| compound | symmetry | method | result |
|---|---|---|---|
| Sn4As3 | R-3m | r²SCAN | r2SCAN logarithmically averaged phonon energy ħω_log 11.5 meV; intrinsic London penetration depth calculated with r²SCAN 48 nm; r2SCAN superconducting coherence length in the clean limit 1252 nm; twice the first moment of the Eliashberg function α²F(ω) in r2SCAN 90 meV² |
| WIrPt | Imm2 | r²SCAN | r2SCAN logarithmically averaged phonon energy ħω_log 14.6 meV; intrinsic London penetration depth calculated with r²SCAN 38 nm; r2SCAN superconducting coherence length in the clean limit 516 nm; spread of SC gap Δ(k) over the FS, r2SCAN 85 %; twice the first moment of the Eliashberg function α²F(ω) in r2SCAN 124 meV² |